Simulation summary

At the r2SCAN shifted to the HSE06 gap level, Hg$_{2}$Ta$_{2}$F$_{11}$ in C2/c shows a long-wavelength index of refraction of 2.27, an electronic dielectric constant of 5.15, a zero-frequency electronic birefringence Δn(0) of 1.478, a birefringence at 589 nm of 0.699, an E$_{onset}$ (direct absorption, α = 1/μm) of 1.48 eV and a calculated offset of the absorption onset above the band gap of 0.00 eV.
According to r2SCAN+rVV10 shifted to the HSE06 gap, C12H8N2O7S in Cc has a long-wavelength index of refraction of 1.81, an electronic dielectric constant of 3.27, a RI at 589 nm of 1.87, a zero-frequency electronic birefringence Δn(0) of 0.212, a birefringence at 589 nm of 0.232 and an Abbe number (ν$_{d}$) of 16.
According to r2SCAN shifted to the HSE06 gap, BaSr$_{4}$Cu$_{2}$N$_{4}$ in P4/ncc has a long-wavelength index of refraction of 2.73, an electronic dielectric constant of 7.46, a RI at 589 nm of 3.02, a zero-frequency electronic birefringence Δn(0) of 0.082, a birefringence at 589 nm of 1.192 and an E$_{onset}$ (direct absorption, α = 1/μm) of 0.81 eV.
According to r2SCAN+rVV10 shifted to the HSE06 gap, InGaSeS in P3m1 has a long-wavelength index of refraction of 2.65, an electronic dielectric constant of 7.04, a RI at 589 nm of 2.88, a zero-frequency electronic birefringence Δn(0) of 0.125, a birefringence at 589 nm of 0.131 and an E$_{onset}$ (direct absorption, α = 1/μm) of 1.50 eV.
According to r2SCAN+rVV10 shifted to the HSE06 gap, C$_{6}$H$_{7}$BrO$_{3}$ in P2$_{1}$2$_{1}$2$_{1}$ has a long-wavelength index of refraction of 1.71, an electronic dielectric constant of 2.93, a RI at 589 nm of 1.74, a zero-frequency electronic birefringence Δn(0) of 0.128, a birefringence at 589 nm of 0.142 and an Abbe number (ν$_{d}$) of 41.
At the r2SCAN+rVV10 shifted to the HSE06 gap level, Cs$_{2}$LaUSe$_{4}$ in P2/m shows a long-wavelength index of refraction of 2.46, an electronic dielectric constant of 6.04, a RI at 589 nm of 2.13, a zero-frequency electronic birefringence Δn(0) of 0.358, a birefringence at 589 nm of 0.291 and an E$_{onset}$ (direct absorption, α = 1/μm) of 0.99 eV.
At the r2SCAN shifted to the HSE06 gap level, Ag3MgF7 in C2/m shows a long-wavelength index of refraction of 2.13, an electronic dielectric constant of 4.52, a RI at 589 nm of 1.64, a zero-frequency electronic birefringence Δn(0) of 0.383, a birefringence at 589 nm of 2.230 and an E$_{onset}$ (direct absorption, α = 1/μm) of 1.61 eV.
According to r2SCAN+rVV10 shifted to the HSE06 gap, YAgTe2 in P3m1 has a long-wavelength index of refraction of 2.89, an electronic dielectric constant of 8.37, a RI at 589 nm of 3.42, a zero-frequency electronic birefringence Δn(0) of 0.042, a birefringence at 589 nm of 0.054 and an E$_{onset}$ (direct absorption, α = 1/μm) of 2.43 eV.
At the r2SCAN shifted to the HSE06 gap level, KBe$_{2}$B$_{3}$O$_{7}$ in C2/c shows a long-wavelength index of refraction of 1.56, an electronic dielectric constant of 2.42, a RI at 589 nm of 1.57, a zero-frequency electronic birefringence Δn(0) of 0.073, a birefringence at 589 nm of 0.075 and an Abbe number (ν$_{d}$) of 84.
At the r2SCAN shifted to the HSE06 gap + spin-orbit coupling level, Rb$_{2}$Po in Fm$\bar{3}$m shows a long-wavelength index of refraction of 2.01, an electronic dielectric constant of 4.03, a RI at 589 nm of 2.30, an E$_{onset}$ (direct absorption, α = 1/μm) of 1.83 eV, a calculated offset of the absorption onset above the band gap of 0.19 eV and an E$_{onset}$ (direct absorption, α = 10/μm) of 2.79 eV.
According to r2SCAN+rVV10 shifted to the HSE06 gap, Ra$_{2}$PuS$_{6}$ in P4$_{2}$/nmc has a long-wavelength index of refraction of 2.53, an electronic dielectric constant of 6.40, a RI at 589 nm of 2.45, a zero-frequency electronic birefringence Δn(0) of 0.083, a birefringence at 589 nm of 0.634 and an E$_{onset}$ (direct absorption, α = 1/μm) of 1.56 eV.
At the r2SCAN+U shifted to the HSE06 gap level, Mn$_{2}$Fe$_{5}$Si$_{8}$O$_{24}$ in Pnnm shows a long-wavelength index of refraction of 1.77, an electronic dielectric constant of 3.14, a RI at 589 nm of 1.83, a zero-frequency electronic birefringence Δn(0) of 0.072, a birefringence at 589 nm of 0.156 and an E$_{onset}$ (direct absorption, α = 1/μm) of 1.75 eV.
Experiment gives Bi2VO5.5 (alloy) a refractive index of 2.4 (film, at 532 nm). According to r2SCAN shifted to the HSE06 gap, Bi$_{4}$V$_{2}$O$_{11}$ in Cm has a long-wavelength index of refraction of 2.25, an electronic dielectric constant of 5.04, a RI at 589 nm of 2.33, a zero-frequency electronic birefringence Δn(0) of 0.012, a birefringence at 589 nm of 0.014 and an Abbe number (ν$_{d}$) of 20.
At the r2SCAN shifted to the HSE06 gap level, Sr6ZnOs2O12 in C2/m shows a long-wavelength index of refraction of 2.20, an electronic dielectric constant of 4.86, a RI at 589 nm of 2.39, a zero-frequency electronic birefringence Δn(0) of 0.200, a birefringence at 589 nm of 0.376 and an E$_{onset}$ (direct absorption, α = 1/μm) of 2.88 eV.
According to r2SCAN shifted to the HSE06 gap, KCuPaS$_{3}$ in Cmcm has a long-wavelength index of refraction of 2.27, an electronic dielectric constant of 5.16, a RI at 589 nm of 2.47, a zero-frequency electronic birefringence Δn(0) of 0.246, a birefringence at 589 nm of 0.406 and an E$_{onset}$ (direct absorption, α = 1/μm) of 2.16 eV.
According to r2SCAN+rVV10 shifted to the HSE06 gap, RbKNa$_{2}$Se$_{2}$ in P4mm has a long-wavelength index of refraction of 1.93, an electronic dielectric constant of 3.71, a RI at 589 nm of 2.02, a zero-frequency electronic birefringence Δn(0) of 0.027, a birefringence at 589 nm of 0.031 and an Abbe number (ν$_{d}$) of 12.